| Formula | Symmetry | System | Functional | Electron-phonon coupling constant λ | lab value |
|---|---|---|---|---|---|
| LiCu2Si | Fm-3m | - | linear response in r2SCAN | 0.28 | - |
| NaIn4Se5 | I4/m | - | linear response in r2SCAN | 1.01 | - |
| hexagonal CaC6 | P6/mmm | spin-orbit: if heavy | linear response in r2SCAN | 1.09 | CaC6 (R-3m): electron–phonon coupling constant 0.7 (specific heat) |
| tetragonal Zr2Nb5Pb | P4/mmm | - | linear response in r2SCAN | 1.05 | - |
| Cu7Ag | Pmmm | - | linear response in r2SCAN | 0.13 | - |
| rhombohedral Sr8PdN4 | R-3m | - | linear response in r2SCAN | 0.14 | - |